Compound & Space group & Case & Functional & Result \\
\hline
Hf$_4$Fe$_4$Ge$_7$ & I4/mmm & - & DFT (r2SCAN) & bulk modulus 140 GPa \\
ordered In$_{0.5}$Al$_{3.5}$NP$_3$ & Pmm2 & +2.4% strain applied along the [010] axis & DFT (r2SCAN) & longest distance from Al to its first shell of neighbours 2.412 Å; mean transverse strain -0.702 % \\